First-principles data

When CaF2-type nickel disilicide (at 2 GPa) is calculated with r²SCAN, the lowest optical phonon at the zone centre (negative if imaginary) is 325.9 cm⁻¹, the electron-phonon coupling constant λ is 0.264 and the electrons' mean free path at 300 K is 14.60 nm.
When sphalerite zinc selenide (-1% biaxial strain in the (111) plane) is calculated with GGA-PBEsol, the lowest optical phonon at the zone centre (negative if imaginary) is 214.9 cm⁻¹, the mean lattice thermal conductivity at 300 K is 21.09 W/(m K), the lattice thermal conductivity across the c axis at 300 K is 20.93 W/(m K), the lattice thermal conductivity along the c axis at 300 K is 21.41 W/(m K) and the mean lattice thermal conductivity at 300 K with a single isotope of each element is 22.25 W/(m K). When unstrained ZnSe (F-43m) is measured, the thermal conductivity is 18 W/(m K) (300 K, CVD material) and the thermal conductivity is 18 W/(m K) (polycrystal, CVD).
We ran PW91 on layered LiRhO2 (R-3m) and found that its lowest optical phonon at the zone centre (negative if imaginary) is 151.2 cm⁻¹.
When AlB2-type yttrium diboride (-0.75% biaxial strain in the (10-10) plane) is calculated with PET-MAD-S 1.6 (machine-learned potential), the lowest optical phonon at the zone centre (negative if imaginary) is 328.9 cm⁻¹.
When SbI3Cl8 (P-1) (-0.5% uniaxial strain along [100]) is calculated with PBE+D3(BJ), the lowest optical phonon at the zone centre (negative if imaginary) is 38.31 cm⁻¹.
When ordered Ta0.5Nb0.5P (P-6m2) is calculated with MACE-MPA-0 (machine-learned potential), the lowest optical phonon at the zone centre (negative if imaginary) is 109.4 cm⁻¹.
When a sheet of tantalum disulfide (TaS2) is calculated with r²SCAN, the lowest optical phonon at the zone centre (negative if imaginary) is 223.3 cm⁻¹.
We ran MACE-MPA-0 (machine-learned potential) on YGaN2 (P3m1) and found that its lowest optical phonon at the zone centre (negative if imaginary) is -209.4 cm⁻¹.